Computed values

mBEEF predicts that Co4CuAgAl2 (Cmmm, orthorhombic) (remark: another spin order may be lower) has a total magnetic moment of 5.97 μB/formula unit.
DFT (r2SCAN) gives Cu2SiTeSe2 (Imm2, orthorhombic) a total magnetic moment of 0.00 μB/formula unit.